EuAl₂AmO₆ in Imm2 by r²SCAN => convex hull distance ΔE_hull 8 meV per atom, cohesive energy 6.17 eV/atom, electronic DOS g(E_F) 0.61 per eV per atom, bare electronic specific heat coefficient γ 14.3 mJ/(mol K²), crystal density 8.66 g cm⁻³, SOC-corrected formation energy -3.327 eV/atom
LaAuGa₃ in I4mm by r²SCAN => convex hull distance ΔE_hull 0.0 meV per atom, cohesive energy 3.90 eV/atom, electronic DOS g(E_F) 0.26 per eV per atom, bare electronic specific heat coefficient γ 3.10 mJ/(mol K²), crystal density 8.81 g cm⁻³, SOC-corrected formation energy -0.746 eV/atom
Ni₄RhGa in P1̄ by r²SCAN => convex hull distance ΔE_hull 95 meV per atom, cohesive energy 4.63 eV/atom, electronic DOS g(E_F) 0.97 per eV per atom, bare electronic specific heat coefficient γ 13.80 mJ/(mol K²), crystal density 9.74 g cm⁻³
Ti2TaAl3 in Cmmm by r²SCAN => convex hull distance ΔE_hull 19 meV per atom, cohesive energy 5.08 eV/atom, electronic DOS g(E_F) 0.59 per eV per atom, bare electronic specific heat coefficient γ 8.34 mJ/(mol K²), crystal density 6.13 g cm⁻³, SOC-corrected formation energy -0.395 eV/atom